With derived from G₀W₀@HSE06, we obtain for NH$_{4}$I$_{7}$ in R3m (start: HSE06) a ΔE$_{g}$ (G₀W₀ − HSE06) of 0.57 eV.
Calculations on wurtzite MgTe in P63mc with derived from G₀W₀@HSE06 yield a ΔE$_{g}$ (G₀W₀ − HSE06) of 0.83 eV.
Calculations on Sr$_{4}$N$_{2}$IBr in R-3m with derived from G₀W₀@HSE06 yield a ΔE$_{g}$ (G₀W₀ − HSE06) of 0.54 eV.
Calculations on strontium nitride hydride in R-3m with derived from G₀W₀@HSE06 yield a ΔE$_{g}$ (G₀W₀ − HSE06) of 0.49 eV.
Calculations on ordered Cs$_{0.5}$K$_{0.5}$H in I4$_{1}$/amd (start: HSE06) with derived from G₀W₀@HSE06 yield a ΔE$_{g}$ (G₀W₀ − HSE06) of 1.80 eV.